{"compound": "SrGe2VO6", "space_group": "C2/c", "system": "start: HSE06", "method": "G0W0@HSE06", "G0W0 quasiparticle band gap with an HSE06 starting point [eV]": 2.59, "minimum spin-conserving direct band gap (HSE06+G0W0) [eV]": 2.61, "CBM exchange splitting (G0W0, HSE06 starting point) [eV]": 0.00, "valence band edge spin splitting (HSE06+G0W0) [eV]": 0.00}